Computed values

Hf₅Co intermetallic (P4/mmm); GGA-PBEsol; atomic volume 19.3 A^3/atom
Rb3At2Br (Immm); r²SCAN+rVV10; atomic volume 48.0 A^3/atom
Ba2Au3In4Ga (P-4m2), -1.5% biaxial strain in the (100) plane; PET-OMat-S (machine-learned potential); atomic volume 26.9 A^3/atom
sodium barium plutonium bromide Na₂BaPuBr₈ (P2/m); r²SCAN+rVV10; atomic volume 34.6 A^3/atom
SnCdCu₂SeTe₃ (Cm); r²SCAN+SOC; atomic volume 28.8 A^3/atom
NbIr₄Zn₃ intermetallic (P4/mmm); r2SCAN meta-GGA; atomic volume 14.2 A^3/atom
HfLa₂N₂S₂ (I4/mmm); r2SCAN meta-GGA; atomic volume 19.0 A^3/atom
C6H6GaIO2 (P-1); r²SCAN+D3(BJ); atomic volume 12.4 A^3/atom
lanthanum zinc aluminum silicide LaZnAl₂Si (Fmm2); r2SCAN meta-GGA; atomic volume 19.4 A^3/atom
Hf₈CN (Fm3̄m); SevenNet-l3i5 (machine-learned potential); atomic volume 18.6 A^3/atom
NbTa₂O₇F (Cmmm); r2SCAN meta-GGA; atomic volume 12.1 A^3/atom
RhPd₂Al₃ intermetallic (P3̄m1); r2SCAN meta-GGA; atomic volume 13.9 A^3/atom
CaZn2Al2 (Fmmm); r2SCAN meta-GGA; atomic volume 19.0 A^3/atom
SrCaMg2Cu4 (P4/mmm), +2% uniaxial strain along [100]; r2SCAN meta-GGA; atomic volume 19.8 A^3/atom
Cu2CdSnSTe3 (Cm); r2SCAN meta-GGA; atomic volume 27.8 A^3/atom
C₆H₂₈As₄N₂O₂₀Zn₄ (P1̄); r²SCAN+rVV10; atomic volume 8.7 A^3/atom